Simulation summary

Within r²SCAN+rVV10, hexagonal BeO (10-10)/trigonal BaMg2As2 (0001) is found to have a work of separation of 0.850 J/m², a shortest nearest-neighbour distance across the interface of 2.06 Å and an interfacial dipole shift of -0.0169 eV.

Within r²SCAN+rVV10, Sr(111) on Nb2C(0001) (anti-CdI2 structure) is found to have a work of separation of 2.01 J/m², a work of adhesion (lesser of the work of separation and twice the metal surface energy) of 0.86 J/m², a wetting angle θ of 0 deg and a vertical distance across the interface of 3.00 Å.

tetragonal Hf5Te4 (110)/hexagonal TiB2 (10-12) was studied in r²SCAN+rVV10, where its work of separation equals 2.19 J/m², its shortest nearest-neighbour distance across the interface equals 2.50 Å and its contact potential across the interface equals 0.04 eV.

the tetragonal zirconia-type HfO2 (001)/Pt (111) interface was studied in r²SCAN+rVV10 (remark: this method failed a lab check: a work of adhesion's change between two substrates), where its work of separation equals 1.38 J/m², its work of adhesion (lesser of the work of separation and twice the metal surface energy) equals 1.38 J/m² and its wetting angle θ equals 110 deg.

monoclinic Ni3Sn4 (20-1)/orthorhombic CaSO4 (100) was studied in r²SCAN+rVV10 (remark: this method failed a lab check: work of separation), where its work of separation equals 0.34 J/m².

Within r²SCAN+rVV10, Al(001) on Si2N2O(110) (sinoite structure) (remark: this method failed its lab check) is found to have a work of separation of 1.58 J/m², a work of adhesion (lesser of the work of separation and twice the metal surface energy) of 1.58 J/m² and a wetting angle θ of 71 deg.

P63/mmc Ta2AlC(0001) on Fm-3m TiN(100) was studied in r²SCAN+rVV10, where its work of separation equals 2.90 J/m², its shortest nearest-neighbour distance across the interface equals 2.19 Å and its contact potential across the interface equals 2.37 eV.

cubic Cs2PbCl6 (111)/rhombohedral Bi2Se3 (0001) was studied in r²SCAN+rVV10, where its work of separation equals 0.21 J/m², its shortest nearest-neighbour distance across the interface equals 3.55 Å and its interfacial dipole shift equals -0.19 eV.

L12 NbRh3 (111)/TiO2 (101) (P42/mnm) was studied in r²SCAN+rVV10 (remark: this method failed a lab check: work of separation), where its work of separation equals 2.29 J/m².

Within r²SCAN+rVV10, Fm-3m RbCl(100) on P21/c HfO2(11-1) is found to have a work of separation of 0.427 J/m², a shortest nearest-neighbour distance across the interface of 2.69 Å and an interfacial dipole shift of -1.17 eV.

Within r²SCAN+rVV10, hexagonal Ta3AlC2 (0001)/trigonal PtSe2 (0001) is found to have a work of separation of 2.17 J/m², a shortest nearest-neighbour distance across the interface of 2.52 Å and a contact potential across the interface of -0.0682 eV.

Within r²SCAN+rVV10, trigonal SnSe2 (0001)/tetragonal BiOBr (001) is found to have a work of separation of 0.208 J/m², a shortest nearest-neighbour distance across the interface of 3.63 Å and an interfacial dipole shift of -0.0183 eV.

Within r²SCAN+rVV10, the Y2SiO5 (−111)/Ag (111) interface (remark: this method failed a lab check: a work of adhesion's change between two substrates) is found to have a work of separation of 0.78 J/m², a work of adhesion (lesser of the work of separation and twice the metal surface energy) of 0.78 J/m² and a wetting angle θ of 112 deg.

Within r²SCAN+rVV10, cubic GaN (110)/B3 BeTe (110) is found to have a work of separation of 1.04 J/m², a shortest nearest-neighbour distance across the interface of 1.59 Å and an interfacial dipole shift of -1.21 eV.

Within r²SCAN+rVV10, the TaN-ended ε-TaN-type TaN (11−21)/CuAu (101) interface is found to have a work of separation of 2.57 J/m², a work of adhesion (lesser of the work of separation and twice the metal surface energy) of 2.57 J/m², a wetting angle θ of 34 deg and a vertical distance across the interface of 2.10 Å.

Within r²SCAN+rVV10, trigonal Hf2N2S (01-11)/rhombohedral CaCN2 (01-12) is found to have a work of separation of 1.06 J/m², a shortest nearest-neighbour distance across the interface of 2.31 Å and an interfacial dipole shift of 1.65 eV.

Within r²SCAN+rVV10, P4/mmm TaRu(101) on Pm-3m YAg(110) is found to have a work of separation of 3.12 J/m², a shortest nearest-neighbour distance across the interface of 2.88 Å and a contact potential across the interface of 1.23 eV.

the TiN (001)/Fe (110) interface was studied in r²SCAN+rVV10, where its work of separation equals 2.73 J/m², its work of adhesion (lesser of the work of separation and twice the metal surface energy) equals 2.73 J/m², its wetting angle θ equals 92 deg and its vertical distance across the interface equals 2.09 Å.

Within r²SCAN+rVV10, cubic BaF2 (111)/HfO2 (010) (Pbca) is found to have a work of separation of 1.48 J/m², a shortest nearest-neighbour distance across the interface of 2.05 Å and an interfacial dipole shift of -1.39 eV.

tetragonal Si3Ge (112) [diamond structure (110)]/C-type Dy2O3 (110) was studied in r²SCAN+rVV10, where its work of separation equals 1.94 J/m², its shortest nearest-neighbour distance across the interface equals 1.68 Å and its interfacial dipole shift equals 2.69 eV.

Within r²SCAN+rVV10, tetragonal InGaAs2 (100) [zincblende (110)]/tetragonal AgLaOS (102) is found to have a work of separation of 0.79 J/m², a shortest nearest-neighbour distance across the interface of 2.23 Å and an interfacial dipole shift of 0.92 eV.

C49 ZrSi2 (010)/cubic SrTe (100) was studied in r²SCAN+rVV10 (remark: this method failed a lab check: work of separation), where its work of separation equals 0.85 J/m².

rhombohedral CaGa2As2 (10-14)/orthorhombic As2SO6 (001) was studied in r²SCAN+rVV10, where its work of separation equals 0.37 J/m², its shortest nearest-neighbour distance across the interface equals 2.44 Å and its interfacial dipole shift equals 0.34 eV.

Fddd Ag2SO4(011) on F-43m SiGe(110) was studied in r²SCAN+rVV10, where its work of separation equals 1.51 J/m², its shortest nearest-neighbour distance across the interface equals 1.77 Å and its interfacial dipole shift equals -1.22 eV.

cubic LaPd3 (110)/hexagonal SrP (10-10) was studied in r²SCAN+rVV10 (remark: this method failed a lab check: work of separation), where its work of separation equals 2.21 J/m².

cubic RbH (100)/B1 MgO (100) was studied in r²SCAN+rVV10, where its work of separation equals 0.35 J/m², its shortest nearest-neighbour distance across the interface equals 2.48 Å and its interfacial dipole shift equals -1.62 eV.